First-principles data

Q: What does r²SCAN with HSE06 band edges give for Va_O in Sr6SnO8 in Fm-3m (site 24e at 0.21 0 0, in the growth that favours it most) (remark: further charges may be stable)?
A: The defect formation energy at the valence band maximum (q = +2) is -3.62 eV, the defect formation energy at the valence band maximum (q = +1) is -1.14 eV and the defect formation energy at the valence band maximum (q = 0) is 1.73 eV.

Task: estimate the r²SCAN+rVV10 shifted to the HSE06 gap result for Ca2(O2)Br3 in C2/m.
Answer: refractive index extrapolated to infinite wavelength 1.79, high-frequency dielectric constant 3.20, n(589 nm) 1.83, double refraction at long wavelengths 0.087, birefringence Δn at 589 nm 0.103 and Abbe number Vd 24

Q: What does HSE06 + SOC give for the junction between MgSTe (37.5% Te) and CdMgS (81.25% Cd), strained to InP (001)?
A: The conduction-band offset (second layer minus the first layer) is -1.206 eV, the valence-band offset (first layer minus the second layer) is 0.907 eV, the calculated energy gap of the first layer is 2.732 eV and the calculated energy gap of the second layer is 2.433 eV.

Q: What does r²SCAN+rVV10 give for (C4N2S6F4)(AsF6)2 in P-1?
A: The N 2p PDOS per atom integrated over occupied states is 3.2, the band center ε_2p − E_VBM of occupied N states is -4.54 eV, the S 3p PDOS per atom integrated over occupied states is 3.4, the band center ε_3p − E_VBM of occupied S states is -4.26 eV, the F 2p PDOS per atom integrated over occupied states is 5.4 and the band center ε_2p − E_VBM of occupied F states is -4.82 eV.

Task: estimate the r2SCAN result for Ti4Mo2Si5 in Ibam.
Answer: C44 117 GPa, C55 133 GPa and C66 124 GPa

Task: estimate the r²SCAN+D4 result for Sb2SSe2 in R-3m.
Answer: formation energy per atom -0.29 eV/atom

Task: estimate the r2SCAN result for Bi2(SO4)(TeO3)2 in C2/c.
Answer: root-mean-square displacement of sulfur atoms along a at 298 K 0.115 Å, rms vibrational amplitude of S in the b direction at 298 K 0.116 Å, u_rms,∥c(S, 298 K) 0.103 Å, root-mean-square displacement of oxygen atoms along a at 298 K 0.151 Å, rms vibrational amplitude of O in the b direction at 298 K 0.152 Å and u_rms,∥c(O, 298 K) 0.134 Å

Q: What does LDA give for CsKCa2Sb2 in P4mm?
A: The calculated energy gap is 1.35 eV.

Q: What does SevenNet-l3i5 (machine-learned potential) give for Zn_Ga (site 2 of 2) in VFe4Ga3 in I4/mmm (1 in 15)?
A: The substitutional energy is 0.40 eV.

Task: estimate the r²SCAN, from the Fermi surface result for antifluorite Rh2P.
Answer: mean free-carrier plasma frequency ωpl 6.88 eV

Task: estimate the HSE06 result for H_O in Si2ON2 in Cmc2_1 (remark: further charges may be stable).
Answer: (+1/−1) defect level above the top of the valence band 3.74 eV and (+1/−1) defect level below the bottom of the conduction band 2.85 eV

Q: What does MS2 give for Fe4Ir in I4/m?
A: The electronic DOS in a window of about ±0.2 eV centered on the Fermi energy is 0.807 states/eV per atom, the spin polarization ratio near the Fermi energy is 5.30 % and the maximum spin magnetic moment on a single atom is 2.499 μB.

Task: estimate the G0W0 from r²SCAN result for CaSnO3 in Pnma (start: r²SCAN).
Answer: smallest direct quasiparticle gap from G0W0 on top of r2SCAN 4.88 eV and Eg,dir − Eg (G0W0 on r2SCAN) 0.11 eV

Task: estimate the r2SCAN result for Sc6Mn2Ga in Immm.
Answer: N(EF) 0.87 per eV per atom

Task: estimate the r²SCAN+rVV10 result for NaSb2 in C2/m.
Answer: formation energy per atom -0.28 eV/atom

Q: What does r2SCAN give for Mg8Au3Sn2 in Cmmm?
A: The wavelength of the reflectance dip is 540 nm and the minimum reflectance of the dip is 50 %.